DFT results

CsSi(P2O7)F in P21, (100) surface, ending in O over F, O and Si | DFT-r2SCAN | perpendicular relaxation of the outermost oxygen atoms away from the slab's central plane: 0.16 Å
MgCd4O5 in I-4, (132) surface | DFT-r2SCAN | surface energy σ: 1.03 J m⁻²
TiTlSbO6 in P312 | r2SCAN+rVV10 | mean atomic volume: 12.1 A^3/atom
Ni2Na2KO4 in P21/c | r2SCAN+U | Ni–O nearest-neighbor distance: 1.78 Å | Na–O nearest-neighbor distance: 2.29 Å | K–O nearest-neighbor distance: 2.65 Å
Mg3TeSe2 in Cc, hole carriers | r2SCAN + spin-orbit coupling | Seebeck coefficient at 600 K and a carrier concentration of 1e+18 cm⁻³: 694 uV/K | Seebeck coefficient at 600 K and a carrier concentration of 1e+19 cm⁻³: 496 uV/K | Seebeck coefficient at 600 K and a carrier concentration of 1e+20 cm⁻³: 301 uV/K | Seebeck coefficient at 600 K and a carrier concentration of 1e+21 cm⁻³: 121 uV/K
PuScBr4 in P-1 | DFT-HSE06 | calculated E_gap: 0.69 eV
Be4Sn5As4 in F-43m, start: HSE06 | G0W0@HSE06 | smallest direct quasiparticle gap from G0W0 on top of HSE06: 3.04 eV | Eg^dir − Eg (HSE06+G0W0): 0.00 eV
PdNiHf8 in P4/mmm, +2% uniaxial deformation along [110], cell otherwise fixed | DFT-PBEsol | DOS within ~0.2 eV of EF: 1.028 states/eV per atom | total energy per atom referenced to zero strain: 3.703 meV atom⁻¹ | axial stress under uniaxial loading (tensile positive): 3.434 GPa
Pu2PdRbS4 in Cmcm | DFT-r2SCAN | Rb 4p electron count per atom (filled states): 6.0 | normalized first moment of the occupied Rb 4p projected density of states about EF: -11.07 eV | Pd 4d electron count per atom (filled states): 9.1 | normalized first moment of the occupied Pd 4d projected density of states about EF: -2.62 eV | Pu 6d electron count per atom (filled states): 2.1 | Pu 5f electron count per atom (filled states): 5.3
OsBaTeO6 in P312 | DFT-r2SCAN | electric field gradient (EFG) Vzz at barium nuclei: -10.5 ×10²¹ V/m² | Ba quadrupolar asymmetry parameter ηQ: 0.00 | absolute value of the nuclear quadrupole coupling constant of barium: 60.1 MHz | highest NQR transition frequency for Ba: 30.0 MHz | electric field gradient (EFG) Vzz at tellurium nuclei: 7.00 ×10²¹ V/m² | Te quadrupolar asymmetry parameter ηQ: 0.00
Cmcm TlI(001) on Cmce P(010) | r2SCAN+rVV10 | interface separation energy: 0.31 J m⁻² | minimum distance across the interface d_min: 3.52 Å | interface dipole: 0.03 eV
lithium hexafluorogermanate (Li2GeF6) in P321 | DFT-PBEsol | calculated smallest direct gap: 6.342 eV
AgPd4Mn in P4/mmm | DFT-PBEsol | mean atomic volume: 14.7 A^3/atom
MgB2 on top of β-Ga2O3(001) | r2SCAN with HSE06 band edges (remark: this method failed its lab check) | electron barrier height: -0.14 eV | hole barrier height: 4.32 eV
In5P4As in I-4 | DFT-PBEsol | formation energy: -0.21 eV atom⁻¹
BaC2S2O6F6 in C2/c | r2SCAN+rVV10 | mh* (∥ c): 3.1 m_e
GaRhFeTi in F-43m | DFT-r2SCAN | Fe–Ga nearest-neighbor distance: 2.57 Å | Ti–Fe nearest-neighbor distance: 2.57 Å | Ti–Rh nearest-neighbor distance: 2.57 Å
BeGeB2N4 in I-42m, temperature: 300 | DFT-r2SCAN | lattice thermal conductivity along the c axis at 300 K (BTE, r2SCAN): 123.42 W/m-K
SnAg2SrS4 in I222 | r2SCAN + spin-orbit coupling (remark: The undoped crystal's own electrons and holes change the coefficient by 10 μV/K or more up to 10¹⁸ per cm³ at 600 K and up to 10¹⁹ at 900 K, and the second set's often at heavier doping and lower temperature too. Those values hang on the gap, and on giving electrons and holes the same relaxation time. r2SCAN usually makes a gap too narrow. HSE06 gives these bands a gap of 1.11 eV) | undoped electrical conductivity over relaxation time along the c axis at 300 K: 9.3e-06 ×10¹⁸ per Ω m s | undoped electrical conductivity over relaxation time along the c axis at 600 K: 0.0063 ×10¹⁸ per Ω m s | undoped electrical conductivity over relaxation time along the c axis at 900 K: 0.070 ×10¹⁸ per Ω m s
In3Sc2GaN6 in P3m1 | PET-OMat-S (machine-learned potential) | second-order elastic constant C44: 79.03 GPa | ν_VRH: 0.291 | polycrystalline P-wave velocity: 6.527 km/s | speed of sound (shear waves, polycrystal): 3.546 km/s | Debye characteristic temperature from elastic data: 514.6 K
(010) H-type lanthanum pyrosilicate surface, O-terminated, with SiO beneath | DFT-r2SCAN | height of occupied surface states above the valence-band maximum (VBM): 0.37 eV | energy of the lowest unoccupied surface state below the CBM: 0.53 eV | half the trace of the surface stress tensor (tensile positive): 1.9 N/m
PdHgCs2Cl6 in I4/mmm, electron carriers | r2SCAN + spin-orbit coupling (remark: The undoped crystal's own electrons and holes change the coefficient by 10 μV/K or more up to 10¹⁸ per cm³ at 900 K, and the second set's often at heavier doping and lower temperature too. Those values hang on the gap, and on giving electrons and holes the same relaxation time. r2SCAN usually makes a gap too narrow. HSE06 gives these bands a gap of 2.15 eV) | maximum S²σ/τ at 300 K: 13 ×10¹⁰ W/(m K² s) | maximum S²σ/τ at 600 K: 27 ×10¹⁰ W/(m K² s) | maximum S²σ/τ at 900 K: 33 ×10¹⁰ W/(m K² s)
TaCrCuO6 in P42nm | r2SCAN+U shifted to the HSE06 gap | refractive index extrapolated to infinite wavelength: 3.08 | ε_inf: 9.51 | real refractive index (589 nm): 3.21 | birefringence Δn at long wavelengths: 0.113 | birefringence at 589 nm: 0.095 | photon energy at which the direct absorption coefficient reaches 1 μm⁻¹: 1.50 eV
PtRuNb14 in Cmmm | DFT-r2SCAN | 4d-projected local density of states at the Fermi level per eV per niobium atom: 0.78 | 4d-projected local density of states at the Fermi level per eV per ruthenium atom: 0.52 | 5d-projected local density of states at the Fermi level per eV per platinum atom: 0.28